Calculated properties

At the r2SCAN+rVV10 level, Cd3 Mg5 O18 Ta4 [P3] shows a volume of the conventional unit cell of 345.0 Å³ and a number of atoms in the cell of 30.
According to HSE06, Ca3Cd2Cu2As4 [P-3m1] has a volume of the unit cell of 241.3 Å³ and a number of formula units Z of 1.
At the PBE level, half-Heusler TbPdSb shows a volume of the conventional unit cell (12 atoms) of 289.8 Å³ and a volume per atom of 24.15 Å³.
At the r2SCAN+U level, NaMnSi2O6 [C2/c] shows a unit cell volume of 425.2 Å³ and a number of formula units Z of 4.
According to LDA, Sc3 Zr1 [Pm-3m] has a unit cell volume (4 atoms) of 87.43 Å³ and a volume per atom of 21.86 Å³.
At the PET-MAD-S 1.6 (machine-learned potential) level, L1₂-ordered AgPt3 shows a unit cell volume of 62.69 Å³, a number of formula units Z of 1 and a volume per atom of 15.67 Å³.
At the MACE-MPA-0 (machine-learned potential) level, Al1 Co3 [Fm-3m] shows a unit-cell volume (16 atoms) of 184.3 Å³.
According to LDA, LaZnCu4 [F-43m] has a unit-cell volume of 351.1 Å³, a number of atoms in the cell of 24 and a volume per atom of 14.63 Å³.